DFT results

With r2SCAN, we obtain for Na4WSe4S (Pna2_1) a formation energy of -0.97 eV/atom.
With r2SCAN+rVV10, we obtain for CsRbK4Bi2 (P-6m2) a formation energy of -0.47 eV/atom.
With r2SCAN + SOC, we obtain for electrons in LiGaBr4 (P21/c) a Seebeck coefficient at 900 K (doping 1e+18 per cm³) of -620 μV/K, a Seebeck coefficient at 900 K (doping 1e+19 per cm³) of -423 μV/K, a Seebeck coefficient at 900 K (doping 1e+20 per cm³) of -238 μV/K and a Seebeck coefficient at 900 K (doping 1e+21 per cm³) of -104 μV/K.
Calculations on a (110) surface slab of iron tetraphosphide (FeP4) (thickness ≈ 9 Å, As substituted for the outermost P) with HSE06 yield an electron affinity of 3.94 eV.
With r2SCAN+rVV10, we obtain for bilayer NbSeS a normal stiffness of 85.8 GPa/nm, a shear stiffness of 25.7 GPa/nm and a gap between the layers' outermost nuclei of 2.86 Å.
Calculations on hole carriers in sodium orthotitanate (Na4TiO4) (P-1) with HSE06 + SOC (remark: The holes are so heavy that they may hop rather than move in bands, which the calculation assumes) yield a Seebeck coefficient at 900 K (doping 1e+18 per cm³) of 917 μV/K, a Seebeck coefficient at 900 K (doping 1e+19 per cm³) of 719 μV/K, a Seebeck coefficient at 900 K (doping 1e+20 per cm³) of 521 μV/K and a Seebeck coefficient at 900 K (doping 1e+21 per cm³) of 323 μV/K.
With r2SCAN, we obtain for K3Sm(BO3)2 (Pnma) (remark: 4f levels left out) a gap slope with pressure of 110 meV/GPa, a calculated gap slope with log volume of -6.57 eV, a calculated least direct gap slope with log volume of -6.57 eV and a hydrostatic bulk modulus of 59.8 GPa.
With r2SCAN+rVV10, we obtain for KEu2I5 (P2_1/c) an energy above hull of 0.0 meV/atom, a cohesive energy of 3.45 eV/atom, a density of 5.28 g/cm³ and a formation energy with spin-orbit coupling of -1.808 eV/atom.
With r2SCAN + SOC, we obtain for Ni5PtAl2 (Pbam) a spin magnetisation of 0.22 T.
Calculations on LiCaN (Pnma) with r2SCAN yield an electron mass (along a) of 0.30 m_e, an electron mass (along c) of 0.34 m_e and an electron mass (along b) of 0.37 m_e.
Calculations on FePd7 (Fm-3m) with r2SCAN yield an elastic constant (C11) of 239 GPa, an elastic constant (C12) of 160 GPa and an elastic constant (C44) of 83.6 GPa.
Calculations on ScAlN2 (I41/amd) with PBE0 yield a calculated band gap of 2.80 eV.